Simulation summary

Task: estimate the r2SCAN+rVV10 result for trigonal aluminum oxide (Al$_{4}$O) in #156.
Answer: magnetic moment 0.00 μB/formula unit

Task: estimate the r2SCAN result for orthorhombic calcium cobalt germanide (CaCoGe) in #62.
Answer: total spin moment 0.00 μB per formula unit

Task: estimate the r2SCAN+rVV10 result for BaLa6ThAs7O in P4/mmm.
Answer: net moment per formula unit 0.00 μB

Q: What does r2SCAN give for orthorhombic palladium platinum selenide (PdPt$_{15}$Se$_{16}$) in #69?
A: The total magnetic moment per formula unit is 0.00 μB.

Task: estimate the r2SCAN result for trigonal intermetallic Nb$_{4}$W$_{3}$Mo$_{2}$ in #164.
Answer: magnetic moment per formula unit 0.00 μB

Q: What does LDA give for Mn4Zn3GaPb4 in Amm2 (remark: not the ground state)?
A: The total spin moment per formula unit is 13.84 μB.

Task: estimate the r2SCAN result for orthorhombic tantalum vanadium beryllium silicide (Ta$_{3}$V$_{2}$BeSi$_{3}$) in #62.
Answer: magnetic moment 0.00 μB per formula unit

Q: What does r2SCAN+rVV10 give for Sn2C8(P2O7) in P1?
A: The magnetic moment is 0.00 μB per formula unit.